Simulation summary

crystal  space group  case  method  cleavage energy [J/m2]
Hg2GeO4  Fddd, #70  2D slab, 2 monolayers  MACE-MPA-0+D3(BJ) (machine-learned potential)  0.7
Hf2SSe3  Pm, #6  2D slab, 2 monolayers  r2SCAN+D3(BJ)  0.3